CsOH (Cmc2_1) was studied in revPBE, where its volume of the unit cell equals 363.4 Å³ and its number of atoms in the cell equals 12.